Simulation summary

Pnma NiGe(101) on C2/m AlNbO4(110) / r2SCAN+rVV10 with HSE06 band edges (remark: this method failed a lab check: a barrier's change between two metals on one substrate) / Φ_Bn 1.47 eV / Φ_Bp 3.65 eV
interface of NiSi2(111) on Si(111), type A / HSE06 (remark: an idealized interface; the same calculation in r2SCAN failed its lab check) / electron injection barrier at the contact 0.71 eV / p-type Schottky barrier height 0.44 eV
hexagonal Co(10-10)/tetragonal ZrO2(001) interface, lattice match 2 / r2SCAN+rVV10 with HSE06 band edges (remark: this method failed a lab check: a barrier's change between two metals on one substrate) / Φ_Bn 1.47 eV / Φ_Bp 4.22 eV
hexagonal ZrNi3(10-10)/trigonal Se(10-10) interface / r2SCAN+rVV10 with HSE06 band edges (remark: this method failed a lab check: a barrier's change between two metals on one substrate) / Φ_Bn 1.15 eV / Φ_Bp 0.43 eV
face-centered cubic Ag(110)/hexagonal SrP(10-10) interface / r2SCAN+rVV10 with HSE06 band edges (remark: this method failed a lab check: a barrier's change between two metals on one substrate) / Φ_Bn 0.74 eV / Φ_Bp 0.40 eV
Fm-3m Co2FeAl(100) on Pm-3m SrTiO3(100), fit 2 / r2SCAN+rVV10 with HSE06 band edges (remark: this method failed a lab check: a barrier's change between two metals on one substrate) / Φ_Bn 0.648 eV / Φ_Bp 2.69 eV
Bi on GaP(001) / r2SCAN with HSE06 band edges (remark: this method failed a lab check: a barrier's change between two contacts on one III–V crystal; this method failed a lab check: a barrier's change between two nitrides or other such compounds on Si or Ge) / Φ_Bn 1.15 eV / Φ_Bp 1.08 eV
AlGaSb2(001) with a Hf overlayer / r2SCAN with HSE06 band edges (remark: this method failed a lab check: a barrier's change between two contacts on one III–V crystal; this method failed a lab check: a barrier's change between two nitrides or other such compounds on Si or Ge) / Φ_Bn 0.50 eV
cubic Ir(100)/tetragonal CaMoO4(001) interface / r2SCAN+rVV10 with HSE06 band edges (remark: this method failed a lab check: a barrier's change between two metals on one substrate) / Φ_Bn 0.855 eV / Φ_Bp 3.96 eV
Si(111)/NiSi(100) heterointerface with Al atoms occupying Si sites, 2D concentration of 1.3×10¹⁴ atoms per cm² / r²SCAN (remark: an idealized interface; this method failed its lab check) / electron injection barrier at the contact 0.32 eV / p-type Schottky barrier height 0.45 eV
N-terminated diamond(111) with an YS overlayer / r2SCAN with HSE06 band edges (remark: this method failed its lab check) / Φ_Bn 1.27 eV / Φ_Bp 4.03 eV
Pb-terminated PbTiO3(100)–Sn(100) interface / r2SCAN+rVV10 with HSE06 band edges / Φ_Bn 1.30 eV
trigonal Sb2Te(0001)/rhombohedral YOF(0001) interface / r2SCAN+rVV10 with HSE06 band edges (remark: this method failed a lab check: a barrier's change between two metals on one substrate) / Φ_Bn 3.46 eV / Φ_Bp 3.19 eV
Gd3Si5 on Si(001), with segregated Sb / r2SCAN with HSE06 band edges (remark: this method failed its lab check; 4f levels left out) / Φ_Bn 0.51 eV / Φ_Bp 0.61 eV
CdTe(110) with a Pd2Ge overlayer / r2SCAN with HSE06 band edges (remark: this method failed a lab check: a barrier's change between two contacts on one III–V crystal; this method failed a lab check: a barrier's change between two nitrides or other such compounds on Si or Ge) / Φ_Bn 0.31 eV / Φ_Bp 0.94 eV
Fm-3m Ac(111) on R-3m RbLuSe2(0001) / r2SCAN+rVV10 with HSE06 band edges (remark: this method failed a lab check: a barrier's change between two metals on one substrate) / Φ_Bn 2.58 eV / Φ_Bp 0.0722 eV
monolayer PtSe2 on As(01-12) / r2SCAN+rVV10 with HSE06 band edges (remark: this method failed a lab check: a barrier's change between two contacts, against spectra) / Φ_Bn 0.537 eV / Φ_Bp 1.20 eV
delafossite PtCoO2(01-12)/cubic SiGe(110) interface / r2SCAN+rVV10 with HSE06 band edges (remark: this method failed a lab check: a barrier's change between two metals on one substrate) / Φ_Bn 0.74 eV / Φ_Bp 0.26 eV
fcc Au(111)/paraelectric BaAl2O4(0001) interface / r2SCAN+rVV10 with HSE06 band edges (remark: this method failed a lab check: a barrier's change between two metals on one substrate) / Φ_Bn 2.86 eV / Φ_Bp 2.77 eV
Si(111) with a Mo5Si3 overlayer / r2SCAN with HSE06 band edges (remark: this method failed its lab check) / Φ_Bn 0.53 eV / Φ_Bp 0.59 eV
tetragonal Sn(110)/orthorhombic LaOS(111) interface / r2SCAN+rVV10 with HSE06 band edges (remark: this method failed a lab check: a barrier's change between two metals on one substrate) / Φ_Bn 2.14 eV / Φ_Bp 0.37 eV
B2 HoRh(110)/cubic CdF2(110) interface, lattice match 2 / r2SCAN+rVV10 with HSE06 band edges (remark: this method failed a lab check: a barrier's change between two metals on one substrate; 4f levels left out) / Φ_Bn -0.0675 eV / Φ_Bp 5.29 eV
P-421c Pd4Se(100) on Fd-3m Si(110), fit 2 / r2SCAN+rVV10 with HSE06 band edges (remark: this method failed a lab check: a barrier's change between two metals on one substrate) / Φ_Bn 0.711 eV / Φ_Bp 0.405 eV
cubic TiC(100)/trigonal CaCd2P2(0001) interface / r2SCAN+rVV10 with HSE06 band edges (remark: this method failed a lab check: a barrier's change between two metals on one substrate) / Φ_Bn 1.44 eV / Φ_Bp 0.17 eV